First-principles data

crystal	space group	functional	result
CuS2	Pa-3	r2SCAN	unit cell volume 193.6 Å³; number of atoms in the cell 12; volume per atom 16.13 Å³
Ba2Cu3O5	Cmmm	r2SCAN	unit cell volume 299.1 Å³; number of atoms in the cell 20; volume per atom 14.96 Å³
GaSb	I-4m2	PBE	unit cell volume 96.56 Å³; number of formula units Z 2
Ba₂TiNbO₆	P4/mmm, #123	PBEsol	unit cell volume (Z = 1) 131.0 Å³
TiTa2Ir	P42/mmc	PBEsol	unit cell volume (Z = 2) 130.0 Å³
BaNi₂Si	P6₃/mmc, #194	SevenNet-l3i5 (machine-learned potential)	unit cell volume (8 atoms) 161.1 Å³
MgIn₂Se₄	R3̄m, #166	r2SCAN+rVV10	unit cell volume (hexagonal axes) 567.0 Å³; number of atoms in the cell 21
Al	Cmcm, #63	HSE06	unit cell volume (4 atoms) 69.85 Å³
Ta₂AgAl₅	P4/mmm, #123	PBEsol	unit cell volume (8 atoms) 129.1 Å³
ZnTe	P6₄22, #181	r2SCAN	unit cell volume 155.3 Å³; number of formula units Z 3; volume per atom 25.89 Å³
Ti₄IrRh	P4/mmm, #123	r2SCAN	unit cell volume 91.34 Å³; number of formula units Z 1; volume per atom 15.22 Å³
Ga₃Pt₂	P3̄m1, #164	MS-B86bl	unit cell volume (Z = 1) 81.42 Å³; volume per atom 16.28 Å³